According to r2SCAN+rVV10, CuGaCOCl4 (space group P-1, no. 2) has a density of states effective mass for electrons of 3.4 m_e, a NC (300 K) of 1.6e+20 cm^-3, a ΔE to next CB of 0.02 eV, a mh* of 19 m_e, a valence-band density-of-states effective mass of 15 m_e and a valence band effective density of states Nv at 300 K of 1.5e+21 cm^-3.
At the hybrid DFT (HSE06) level, PZT 50/50 (Pb2ZrTiO6) (space group I4mm, no. 107) shows a calculated minimum direct band gap of 3.87 eV and a bandgap calculated with spin–orbit coupling (SOC) of 3.12 eV.
According to DFT (r2SCAN), Ti2AlN on diamond(001) has an interface energy per unit area of 1.36 J/m2.
At the hybrid DFT (HSE06) level, KZn4As2P (space group P4/mmm, no. 123) shows an assured hole complexity factor calculated with the HSE06 hybrid functional of 2.9, an assured hole density-of-states effective mass (HSE06) of 1.46 m_e, an n-type Fermi surface complexity factor Nv*K* from HSE06 of 4.3, a HSE06 electron effective mass along the lightest direction of 0.17 m_e, a minimum same-k energy spacing from the lowest conduction band to the next near the conduction band minimum in HSE06 of 1.01 eV and an assured electron complexity factor (HSE06) of 4.3.
According to r2SCAN with spin–orbit coupling, CoIr5 (space group C2/m, no. 12) has a MCA constant of 2.03 MJ/m³ and a magnetic anisotropy ΔE of 1.0 meV per magnetic atom.
According to hybrid DFT (HSE06), La3In5O12 (space group Ia-3d, no. 230) has a calculated minimum direct band gap of 3.67 eV.
According to DFT (r2SCAN), BaSrMg2Sn2 (space group P-3m1, no. 164) has an incompressibility of 30 GPa.
According to DFT (r2SCAN), amorphous B26Fe68Zr6 (remark: a learned potential made the glass) has a mass density of 7.15 g/cm3.
According to DFT (r2SCAN), MoNi9Zn2 (space group P4/mmm, no. 123) has a C11 of 297 GPa, a C12 of 169 GPa, a C13 of 171 GPa, a C33 of 285 GPa, a C44 of 138 GPa and a C66 of 135 GPa.
According to r2SCAN+rVV10, La6As3P2S (space group C2/m, no. 12) has a shear modulus of 46.4 GPa, a Young's modulus E of 116 GPa, a Poisson ratio (ν) of 0.25, a ρ of 5.67 g/cm3, a modulus of hydrostatic compression of 76.7 GPa and a universal anisotropy index A^U of 0.86.
At the DFT (r2SCAN) level, Na5Tm4Si4O16F (space group I-4, no. 82) (at 300 kelvin) shows a 50% quantile of the κL-weighted phonon frequency distribution of 53 1/cm and a 90% quantile of the κL-weighted phonon frequency distribution of 194 1/cm.
At the DFT (PBEsol) level, PtNiCu2Al4 (space group Pmmm, no. 47) shows a mean atomic volume of 13.0 Å³ per atom.
According to hybrid DFT (HSE06), OsGa3 (space group P42/mnm) has a calculated minimum direct band gap of 1.48 eV, a bandgap calculated with spin–orbit coupling (SOC) of 1.14 eV and a calculated min. direct gap (incl. SOC) of 1.45 eV.
At the GW (G₀W₀@HSE06) level, Sc2In2GaN5 (space group R-3m) shows a calculated direct band gap of 2.957 eV.
At the r2SCAN+rVV10 with HSE06 band edges level, interstitial Ti in Ba2TiS4 (space group Pnma) (in the growth that favours it most) (remark: From another starting structure this defect rearranged the whole cell, so a lower form exists, its energies are upper limits, and its levels may be wrong) shows an E_form at the VBM (q = +4) of -2.38 eV, an E_form at the VBM (q = +3) of -1.85 eV, an E_form at the VBM (q = +2) of -0.63 eV, an E_form at the VBM (q = +1) of 1.43 eV, an E_form at the VBM (q = 0) of 4.16 eV and an E_form at the VBM (q = -1) of 6.47 eV.
According to r2SCAN with HSE06 band edges, a vacant erbium site (Va_Er) in erbium pyrogermanate (Er2Ge2O7) (in the growth limit that most favours this defect) has a formation energy with the Fermi level at midgap of 4.31 eV.
At the r2SCAN+U level, FeRhTeO6 (space group P42nm, no. 102) shows an EFG Vzz (Fe) of 1.64 ×10²¹ V/m², a η of the EFG at Fe of 0.60, an EFG Vzz (Rh) of 4.11 ×10²¹ V/m², a η of the EFG at Rh of 0.61, an EFG Vzz (Te) of -3.11 ×10²¹ V/m² and a η of the EFG at Te of 0.23.
According to r2SCAN with HSE06 band edges, chromium replacing indium (Cr_In) in barium indate (Ba2In2O5) (space group Ima2, no. 46) (Wyckoff position 4b at (0.25, 0.56, 0.03), most favourable chemical potential limit for the defect) (remark: further charges may be stable) has an E_form at the VBM (q = +3) of -3.05 eV, an E_form at the VBM (q = +2) of -2.86 eV and an E_form at the VBM (q = +1) of -1.65 eV.
At the r2SCAN+rVV10 level, C10H14Cl2MnN2O2 (space group P-1, no. 2) shows an incompressibility of 19 GPa.
At the HSE06 with spin–orbit coupling level, holes in NaAlSiO4 (space group P213) (remark: The holes are so heavy that they may hop rather than move in bands, which the calculation assumes) shows a S (600 K, doping 1e+18 cm⁻³) of 872 μV/K, a S (600 K, doping 1e+19 cm⁻³) of 673 μV/K, a S (600 K, doping 1e+20 cm⁻³) of 474 μV/K and a S (600 K, doping 1e+21 cm⁻³) of 275 μV/K.
According to r2SCAN+rVV10, Cs2VTeSe2 (space group C2/m, no. 12) has a minimum V–Se interatomic distance of 2.27 angstrom, a minimum V–Te interatomic distance of 2.50 angstrom and a minimum Cs–Se interatomic distance of 3.59 angstrom.
At the r2SCAN+U level, hexagonal perovskite Ba3Cr2WO9 shows an rms displacement of O along c at 298 K of 0.077 angstrom and a root mean square atomic displacement (O, ⊥ c, 298 K) of 0.078 angstrom.
At the r2SCAN with spin–orbit coupling level, CB electrons in WMo2Te4Se2 (space group P3m1, no. 156) (remark: The undoped crystal's own electrons and holes change the coefficient by 10 μV/K or more up to 10¹⁸ per cm³ at 600 K and up to 10¹⁹ at 900 K, and the second set's often at heavier doping and lower temperature too. Those values hang on the gap, and on giving electrons and holes the same relaxation time. r2SCAN usually makes a gap too narrow. HSE06 gives these bands a gap of 0.71 eV) shows a S (600 K, doping 1e+18 cm⁻³) of -386 μV/K, a S (600 K, doping 1e+19 cm⁻³) of -324 μV/K and a S (600 K, doping 1e+20 cm⁻³) of -134 μV/K.
At the DFT (r2SCAN) level, Ta4GeSiC2 (space group P-6m2, no. 187) shows a plasma energy ħω_p of 4.61 eV, an rms Fermi velocity ⟨v_F²⟩^(1/2) of 6.23 ×10⁵ m/s, a figure of merit ρ0λ of 15.2 ×10⁻¹⁶ Ω m², a smallest intraband plasma frequency of 4.40 eV, a largest principal plasma frequency of 5.01 eV and a resistivity scaling figure of merit ρλ for the best axis of 13.0 ×10⁻¹⁶ Ω m².